compound  space group  system  functional  result
Pb₅HgSe₆  C2/m, monoclinic  -1.5% biaxial strain in the (001) plane  HSE06  lattice constant a 7.380 Å; unit cell dimension b 12.67 Å; c-axis lattice parameter 7.631 Å; mass per unit volume 8.435 g/cm3; mean nearest-neighbour distance 2.942 Å; minimum first-shell coordination distance d_min of Pb 2.973 Å
C₁₈H₁₆N₂S₂  P2₁/c, monoclinic  -  r2SCAN+rVV10  mh* along b 3.9 m0; effective hole mass parallel to a 5.2 m0; hole effective mass mh* normal to the (001) plane 36 m0
Zr4TaRu5  P4/mmm  -  r2SCAN  interband contribution to ε2 at 3 eV 21; interband contribution to ε2 at 5 eV 14
RbFe₂Se₃  Cmcm, orthorhombic  -  r2SCAN  mean-field transition temperature TMF 1770 K; paramagnetic Curie–Weiss temperature -1260 K; total magnon bandwidth W_mag 276 meV; spin-wave velocity vsw (maximum) 86 km s⁻¹